Computed values

La4Zn3Al (space group R-3m); DFT (r2SCAN); unscreened plasma energy of free electrons: 3.55 eV; least unscreened plasma energy over polarisations: 3.41 eV; lowest plasmon: 11.86 eV; plasmonic quality −ε1/ε2 at 633 nm: 0.17; sunlight absorbed by an opaque piece: 38 %; daylight through a 10 nm film: 19 %
In2Nb5 (space group C2/m); DFT (r2SCAN); unscreened plasma energy of free electrons: 2.82 eV; least unscreened plasma energy over polarisations: 2.30 eV; lowest plasmon: 18.46 eV; sunlight absorbed by an opaque piece: 41 %; daylight through a 10 nm film: 20 %; width of hyperbolic range: 0.00 eV
IrRhV6 (space group Pm-3); DFT (r2SCAN); unscreened plasma energy of free electrons: 3.87 eV; lowest plasmon: 10.80 eV; plasmonic quality −ε1/ε2 at 633 nm: 0.23; sunlight absorbed by an opaque piece: 33 %; daylight through a 10 nm film: 12 %; mean interband ε2 from 800 to 2500 nm: 66
Rh2AuSe4 (space group Fd-3m); DFT (r2SCAN); unscreened plasma energy of free electrons: 2.22 eV; lowest plasmon: 5.81 eV; sunlight absorbed by an opaque piece: 55 %; daylight through a 10 nm film: 28 %; mean interband ε2 from 800 to 2500 nm: 14
Ag4Mg2YLa (space group R-3m); DFT (r2SCAN); unscreened plasma energy of free electrons: 4.59 eV; least unscreened plasma energy over polarisations: 3.89 eV; lowest plasmon: 10.79 eV; plasmonic quality −ε1/ε2 at 633 nm: 0.53; sunlight absorbed by an opaque piece: 37 %; daylight through a 10 nm film: 39 %
ZnRhYLa (space group F-43m); DFT (r2SCAN); unscreened plasma energy of free electrons: 4.71 eV; lowest plasmon: 11.05 eV; plasmonic quality −ε1/ε2 at 633 nm: 0.07; sunlight absorbed by an opaque piece: 42 %; daylight through a 10 nm film: 38 %; mean interband ε2 from 800 to 2500 nm: 35
NbCuGeSi (space group P4/nmm); DFT (r2SCAN); unscreened plasma energy of free electrons: 2.00 eV; least unscreened plasma energy over polarisations: 1.95 eV; lowest plasmon: 19.22 eV; sunlight absorbed by an opaque piece: 47 %; daylight through a 10 nm film: 16 %; width of hyperbolic range: 0.00 eV
Ba2Au2Al6Ge3 (space group I4mm); DFT (r2SCAN); unscreened plasma energy of free electrons: 3.04 eV; least unscreened plasma energy over polarisations: 0.91 eV; lowest plasmon: 12.58 eV; sunlight absorbed by an opaque piece: 49 %; daylight through a 10 nm film: 21 %; width of hyperbolic range: 0.00 eV